Simulation summary

According to HSE06, Cs5CoSeO2 (P4/mmm, #123) (remark: another spin order may be lower) has a net moment per formula unit of 2.00 μB.
According to r2SCAN, Sc5In2Si (I4/mcm) has a total spin moment of 0.62 μB per formula unit.
At the r2SCAN+rVV10 level, Cu6InP3 (P4/nmm, #129) shows a magnetic moment of 0.00 μB per formula unit.
At the r2SCAN level, Ni3V2S6 (C2/m, #12) shows a total spin moment of 0.00 μB per formula unit.
At the r2SCAN level, TbHI2 (R3m) (remark: 4f moments left out) shows a magnetic moment of 0.00 μB/formula unit.
At the r2SCAN level, CdZn4S5 (P3m1, #156) shows a net moment per formula unit of 0.00 μB.
According to r2SCAN+rVV10, β-NaFeO2 (remark: in its own antiferromagnetic order) has a total spin moment of 0.00 μB per formula unit.
At the r2SCAN level, Pr2Ni3Ga (R-3m, #166) (remark: 4f moments left out) shows a magnetic moment of 0.00 μB per formula unit.
According to PBE, Na2EuAu2 (P-3m1, #164) has a net moment of 0.00 μB/formula unit.
At the r2SCAN+rVV10 level, Tl2GeS4 (P21/c) shows a net magnetic moment of 0.00 μB/formula unit.
According to r2SCAN, ScPt2Ga (P6_3/mmc, #194) has a net magnetic moment of 0.00 μB/formula unit.
At the r2SCAN level, K4MnGa3O8(OH)4 (P1, #1) shows a net moment of 0.00 μB/formula unit.
At the r2SCAN level, FeCoNi4 (P21/m) shows a magnetic moment of 7.55 μB/formula unit.
According to r2SCAN+rVV10, Y2ZrGeTe6 (Cm, #8) has a magnetic moment of 0.00 μB per formula unit.
At the PBEsol level, perovskite YCrO3 (remark: not the ground state) shows a total spin moment of 3.0 μB/formula unit.
According to vdW-DF3-opt2, Nb2Te (P4/nmm, #129) has a magnetic moment of 0.00 μB/formula unit.